First-principles data

[DFT-r2SCAN] HfNbSb (hafnium niobium antimonide) [#59]: real part of the dielectric function at 633 nm = 7.8, absorptive part ε_2 of the complex permittivity for 633 nm light = 22
[DFT-r2SCAN] Sc3ZrAs4 [Cmmm]: real part of the dielectric function at 633 nm = 10, absorptive part ε_2 of the complex permittivity for 633 nm light = 11
[DFT-r2SCAN] TmCo2B2C [#139]: real part of the dielectric function at 633 nm = 1.1, absorptive part ε_2 of the complex permittivity for 633 nm light = 27
[DFT-r2SCAN] Ru2Al3 [I4/mmm]: real part of the dielectric function at 633 nm = 9.3, absorptive part ε_2 of the complex permittivity for 633 nm light = 13
[DFT-r2SCAN] Zr3AuP (zirconium gold phosphide) [#63]: real part of the dielectric function at 633 nm = -5.6, absorptive part ε_2 of the complex permittivity for 633 nm light = 17
[DFT-r2SCAN] intermetallic Ag5Au3 [#65]: real part of the dielectric function at 633 nm = -16, absorptive part ε_2 of the complex permittivity for 633 nm light = 2.2
[DFT-r2SCAN] intermetallic Ba3Ag2Zn [#123]: real part of the dielectric function at 633 nm = 0.75, absorptive part ε_2 of the complex permittivity for 633 nm light = 5.6
[DFT-r2SCAN] NbPSe [Immm]: real part of the dielectric function at 633 nm = 14, absorptive part ε_2 of the complex permittivity for 633 nm light = 13
[DFT-r2SCAN] Y2NbRu5B2 (yttrium niobium ruthenium boride) [#127]: real part of the dielectric function at 633 nm = 13, absorptive part ε_2 of the complex permittivity for 633 nm light = 19
[DFT-r2SCAN] intermetallic Ca2AgGa7 [#99]: real part of the dielectric function at 633 nm = -2.6, absorptive part ε_2 of the complex permittivity for 633 nm light = 31
[DFT-r2SCAN] intermetallic HfV2 [#139]: real part of the dielectric function at 633 nm = 7.4, absorptive part ε_2 of the complex permittivity for 633 nm light = 20
[DFT-r2SCAN] orthorhombic MgAlB14: real part of the dielectric function at 633 nm = 6.4, absorptive part ε_2 of the complex permittivity for 633 nm light = 2.6
[DFT-r2SCAN] La4C5 (lanthanum carbide) [#55]: real part of the dielectric function at 633 nm = 2.4, absorptive part ε_2 of the complex permittivity for 633 nm light = 8.2
[DFT-r2SCAN] intermetallic LaPdPtAl [#160]: real part of the dielectric function at 633 nm = -5.7, absorptive part ε_2 of the complex permittivity for 633 nm light = 13
[DFT-r2SCAN] BaPtGa2 [Cmcm]: real part of the dielectric function at 633 nm = -5.6, absorptive part ε_2 of the complex permittivity for 633 nm light = 14
[DFT-r2SCAN] HfCoSi (hafnium cobalt silicide) [#129]: real part of the dielectric function at 633 nm = -7.1, absorptive part ε_2 of the complex permittivity for 633 nm light = 20
[DFT-r2SCAN] intermetallic YPtZn [#189]: real part of the dielectric function at 633 nm = -5.3, absorptive part ε_2 of the complex permittivity for 633 nm light = 14
[DFT-r2SCAN] intermetallic Sc2RuAl [#123]: real part of the dielectric function at 633 nm = 4.8, absorptive part ε_2 of the complex permittivity for 633 nm light = 20
[r²SCAN+rVV10] Pt2Bi3Te (platinum bismuth telluride) [#164]: real part of the dielectric function at 633 nm = -11, absorptive part ε_2 of the complex permittivity for 633 nm light = 21
[DFT-r2SCAN] intermetallic CaRhIn5 [#123]: real part of the dielectric function at 633 nm = -12, absorptive part ε_2 of the complex permittivity for 633 nm light = 24
[DFT-r2SCAN] SrReO2N [#51]: real part of the dielectric function at 633 nm = 3.2, absorptive part ε_2 of the complex permittivity for 633 nm light = 11
[DFT-r2SCAN] intermetallic Nb3VMn2 [#123]: real part of the dielectric function at 633 nm = 2.8, absorptive part ε_2 of the complex permittivity for 633 nm light = 32
[DFT-r2SCAN] intermetallic LiErSn [#186]: real part of the dielectric function at 633 nm = 2.4, absorptive part ε_2 of the complex permittivity for 633 nm light = 26
[DFT-r2SCAN] Sr2MgAu3In4 [P-4m2]: real part of the dielectric function at 633 nm = -10, absorptive part ε_2 of the complex permittivity for 633 nm light = 15